DFT results

DFT-r2SCAN run on Ti2Ir9Zn (P4/mmm) finished: computed band gap = 0.00 eV
r²SCAN+rVV10 run on Pnma SrRuO3 (010) on top of Ibam SiS2 (110), lattice match 3 finished: shortest distance across = 2.31 Å, interface dipole = 1.26 eV
r²SCAN+U run on MgNi2O3 (P-3m1) finished: quadrupole coupling size (Ni) = 0.246 MHz, highest NQR line (Ni) = 0.123 MHz
DFT-HSE06 run on Tl3PmHo2Se6 (C2/m) (remark: 4f levels left out) finished: computed least direct gap = 2.14 eV, computed band gap with spin-orbit coupling = 1.67 eV, computed least direct gap with spin-orbit coupling = 1.96 eV
DFT-r2SCAN run on Ni3RhGa4 (R3) finished: states at the Fermi level = 0.57 per eV per atom
DFT-r2SCAN run on Ni8Rh2Ge (C2/m) finished: plasma frequency = 3.67 eV, rms Fermi velocity = 2.40 ×10⁵ m/s, resistivity times mean free path = 11.3 ×10⁻¹⁶ Ω m², lowest plasma frequency = 3.39 eV, highest plasma frequency = 3.85 eV, resistivity times mean free path along best axis = 9.49 ×10⁻¹⁶ Ω m²
DFT-r2SCAN run on Fe13Pt3 (Amm2) finished: elastic constant (C44) = 28.4 GPa, elastic constant (C55) = 106 GPa, elastic constant (C66) = 105 GPa
MACE-MPA-0 (machine-learned potential) run on Zn3HgS3Se (Amm2) finished: volume = 22.7 Å³ per atom
DFT-HSE06 run on TiWCo3 (Cc) finished: computed band gap = 0.00 eV
DFT-r2SCAN run on InAl2N3 (Cc) finished: refractive indices for light polarised (along b) = 2.262
r²SCAN+rVV10 run on amorphous Zr61Ti39 oxide (remark: a learned potential made the glass) finished: harmonic heat capacity (100 K) = 0.191 J/(g K), harmonic heat capacity (150 K) = 0.309 J/(g K), harmonic heat capacity (200 K) = 0.403 J/(g K), harmonic heat capacity (250 K) = 0.473 J/(g K), harmonic heat capacity (300 K) = 0.524 J/(g K), harmonic heat capacity (400 K) = 0.588 J/(g K)
r²SCAN+rVV10 run on LaYCl6 (R-3) finished: mean Bader charge (La) = 2.16 e, mean Bader charge (Y) = 2.20 e, mean Bader charge (Cl) = -0.73 e
rev-vdW-DF2 run on HfTe (P4/nmm) finished: net magnetic moment = 0.00 μB per atom
DFT-r2SCAN run on Mg4In3Sn (Pmma) finished: resistivity times mean free path along worst axis = 12.4 ×10⁻¹⁶ Ω m²
DFT-PBEsol run on LiZnSO4F (C2/c) finished: hole mass (harmonic mean over directions) = 1.986 m_e
DFT-r2SCAN run on Cs2RbYF6 (Fm-3m) finished: hydrostatic bulk modulus = 32.3 GPa
DFT-r2SCAN run on BaZn2AlSn (I4mm) finished: mean interband ε2 from 800 to 2500 nm = 24
DFT-r2SCAN run on CeCuOS (P4/nmm) finished: effective density of valence states at 300 K = 7.6e+20 per cm³, distance to the next valence band of its spin = 0.03 eV, distance to the valence top of the other spin = 1.31 eV
r²SCAN+U run on K3HgNi2F9 (P-3m1) finished: energy above hull = 24 meV/atom, density = 4.61 g/cm³, formation energy with spin-orbit coupling = -2.485 eV/atom
DFT-r2SCAN run on ScFe2 (Fd-3m) finished: wavelength (dip in reflectance) = 390 nm, reflectance (dip in reflectance) = 45 %
DFT-r2SCAN run on La3Pd12Sn (P4/mmm) finished: colour CIELAB (L*) = 75, colour CIELAB (a*) = 0.00, colour CIELAB (b*) = -2, colour CIELAB (C*) = 2
DFT-r2SCAN run on Y4NiAg (F-43m) finished: shear modulus = 24.7 GPa, Young's modulus = 65.0 GPa, Poisson ratio = 0.32, density = 5.78 g/cm³, hydrostatic bulk modulus = 59.3 GPa, universal anisotropy index = 0.01
DFT-r2SCAN run on SrHfZr2N4 (R3m) finished: unscreened plasma energy of free electrons = 4.69 eV, least unscreened plasma energy over polarisations = 3.86 eV, lowest plasmon = 2.23 eV, width of clear window above plasmon = 0.31 eV, plasmonic quality −ε1/ε2 at 633 nm = 2.0, sunlight absorbed by an opaque piece = 39 %
r²SCAN with HSE06 band edges run on magnesium sesquicarbide (Mg2C3) (C2/m), N dopant on a C site, Wyckoff position 4i (0.2, 0, 0.24), at the chemical potential limit that most favours the defect finished: formation energy with Fermi level at valence band top (charge +1) = -0.23 eV, formation energy with Fermi level at valence band top (charge -1) = 3.64 eV
DFT-r2SCAN run on CuInZrS3 (Cmcm) finished: energy above hull = 25 meV/atom, cohesive energy = 4.59 eV/atom, density = 4.79 g/cm³
DFT-HSE06 run on Sn(SCN)F (Pnma), (011) slab, outermost layer S, subsurface C, from the bulk band edges finished: surface electron affinity = 2.75 eV
r²SCAN+rVV10 with HSE06 band edges run on bismuth telluroiodide (BiTeI) (P21/m), antisite Bi on the Te sublattice (remark: further charges may be stable) finished: transition level above valence band (+3/0) = 0.29 eV, transition level below conduction band (+3/0) = 1.44 eV, transition level above valence band (0/-1) = 0.61 eV, transition level below conduction band (0/-1) = 1.12 eV
DFT-HSE06 run on Zn3BeS4 (R3m) finished: computed least direct gap = 3.75 eV, density = 3.73 g/cm³, energy above competing phases = 45 meV/atom
DFT-r2SCAN run on TiS (P63/mmc) finished: density of states within about 0.4 eV of the Fermi level = 0.615 states/eV per atom
r²SCAN+rVV10 run on vertical HfSeS/HfSSe heterostructure of monolayers finished: binding energy = 13.72 meV/Å², spacing = 3.398 Å, interface dipole = -0.005 eV
DFT-r2SCAN run on La2Ir4GaP3 (P-4m2) finished: electrons per atom (filled shells, Ga 4s) = 1.1, band centre from the Fermi level (filled shells, Ga 4s) = -7.30 eV, electrons per atom (filled shells, Ga 4p) = 2.0, electrons per atom (filled shells, P 3p) = 3.4, band centre from the Fermi level (filled shells, P 3p) = -5.26 eV
DFT-r2SCAN run on YMgPt4Ga2 (R-3m) finished: volume = 17.0 Å³ per atom